{"formula": "PbGe", "sg": "F-43m, No. 216", "xc": "PBE", "unit-cell volume [Å³]": 265.7, "number of formula units Z": 4}
{"formula": "KLi2BP2", "sg": "I4/mmm", "xc": "r2SCANh", "cell volume (Z = 2) [Å³]": 245.0, "volume per atom [Å³]": 20.42}
{"formula": "Ca4Bi2O", "sg": "I4/mmm", "xc": "PBEsol", "unit cell volume (Z = 2) [Å³]": 361.2}
{"formula": "InPS4", "sg": "I-4, No. 82", "xc": "SevenNet-0 (machine-learned potential)", "conventional cell volume [Å³]": 308.6, "number of atoms in the cell": 12, "volume per atom [Å³]": 25.72}
{"formula": "TlFe2Cl6", "sg": "P-31m, No. 162", "xc": "r2SCAN", "unit cell volume (9 atoms) [Å³]": 245.2}
{"formula": "LaTe3", "sg": "Cmcm, No. 63", "xc": "revPBE", "remark": "it relaxed far from the starting structure", "unit cell volume (16 atoms) [Å³]": 656.8}
{"formula": "CoNiGeSi", "sg": "Pm", "xc": "PBEsol", "conventional cell volume [Å³]": 98.11, "number of formula units Z": 2}
{"formula": "Tl2CoP2O7", "sg": "P-421m, No. 113", "xc": "PBE+U", "cell volume [Å³]": 398.6, "number of formula units Z": 2, "volume per atom [Å³]": 16.61}
{"formula": "HfTiSe2Te2", "sg": "P-3m1, No. 164", "xc": "optB88-vdW", "cell volume [Å³]": 160.9, "number of formula units Z": 1}
{"formula": "SrCaMgPAs", "sg": "Cmc21", "xc": "r2SCAN", "volume of the conventional unit cell [Å³]": 520.0, "number of atoms in the cell": 20, "volume per atom [Å³]": 26.00}
{"formula": "Rb3PbSn2Cl9", "sg": "P-3m1, No. 164", "xc": "r2SCAN+rVV10", "unit-cell volume [Å³]": 512.6, "number of formula units Z": 1}
{"formula": "Cs2TiF2Br4", "sg": "C2/m, No. 12", "xc": "HSE06", "cell volume [Å³]": 617.1, "number of atoms in the cell": 18}
{"formula": "CdSnSe", "sg": "P3m1, No. 156", "xc": "PBEsol", "unit cell volume (3 atoms) [Å³]": 74.64, "volume per atom [Å³]": 24.88}
{"formula": "LiTi2V3O8", "sg": "R-3m, No. 166", "xc": "r2SCAN+U", "unit cell volume (hexagonal axes) [Å³]": 446.0, "number of formula units Z": 3}
{"formula": "CaZn2AsSb", "sg": "P3m1", "xc": "MACE-MPA-0 (machine-learned potential)", "conventional cell volume (Z = 1) [Å³]": 119.4, "volume per atom [Å³]": 23.88}
{"formula": "Mn2Ni5Zn2", "sg": "C2/m, No. 12", "xc": "r2SCAN", "unit cell volume (Z = 2) [Å³]": 212.2, "volume per atom [Å³]": 11.79}